| formula | symmetry | theory | result |
|---|---|---|---|
| PtHg4 | No. 229 | SevenNet-0 (machine-learned potential) | cell volume 263.4 Å³; number of formula units Z 2 |
| cubic SRO | No. 221 | r²SCAN | cell volume 61.10 Å³; number of formula units Z 1 |
| Mg4Pt7Ge6 | Im-3m | r²SCAN | cell volume (34 atoms) 553.5 Å³ |
| BeSiO3 | No. 72 | HSE06 | cell volume 424.4 Å³; number of atoms in the cell 40 |
| CoZn | No. 123 | r²SCAN | cell volume (Z = 1) 24.16 Å³; volume per atom 12.08 Å³ |
| niobium diboride | No. 12 | r²SCAN | cell volume (24 atoms) 233.3 Å³ |
| ZrNbN2 | P-6m2 | PBEsol | cell volume (Z = 1) 44.21 Å³ |
| MoFePt2 | No. 123 | mBEEF | cell volume (Z = 1) 56.36 Å³ |
| PbUNbO6 | No. 163 | r²SCAN+U | cell volume 281.7 Å³; number of formula units Z 2; volume per atom 15.65 Å³ |
| Ni6BSi2 | P-62m | MACE-MPA-0 (machine-learned potential) | cell volume (Z = 1) 92.50 Å³ |
| Pd4AuTe | Cmmm | r²SCAN | cell volume (12 atoms) 199.8 Å³ |
| K2SnBr6 | P21/c | PET-MAD-S 1.6 (machine-learned potential) | cell volume (18 atoms) 600.6 Å³; volume per atom 33.37 Å³ |
| Na5BiO4 | Cm | r²SCAN | cell volume 324.8 Å³; number of formula units Z 2 |
| ZrGa3 | I4/mmm | PBEsol | cell volume 134.8 Å³; number of atoms in the cell 8; volume per atom 16.85 Å³ |
| LiRaCuF6 | No. 149 | r²SCAN | cell volume 135.2 Å³; number of formula units Z 1 |
| Li4O(O2) | Pm | r²SCAN | cell volume (Z = 10) 570.5 Å³ |
| Mg2ScIn | No. 123 | r²SCAN | cell volume 87.90 Å³; number of formula units Z 1 |
| Sr6RhGa2 | No. 189 | PET-OMAD-S (machine-learned potential) | cell volume 294.1 Å³; number of atoms in the cell 9; volume per atom 32.68 Å³ |
| LaYAl2O6 | No. 123 | PBE | cell volume 106.6 Å³; number of atoms in the cell 10 |
| MgZn5S6 | No. 156 | revPBE | cell volume 254.6 Å³; number of formula units Z 1 |
| chalcopyrite copper gallium sulfide | No. 122 | LDA | cell volume (Z = 4) 285.9 Å³ |
| Ca2PdSe | No. 166 | MACE-MPA-0 (machine-learned potential) | cell volume (hexagonal axes) 317.9 Å³; number of formula units Z 3 |
| ordered Mg0.2Zn0.8O | No. 166 | r²SCAN | cell volume (hexagonal axes) 290.2 Å³; number of atoms in the cell 30 |
| BaCaAu2Sb2 | No. 164 | PET-MAD-S 1.6 (machine-learned potential) | cell volume 169.5 Å³; number of formula units Z 1; volume per atom 28.25 Å³ |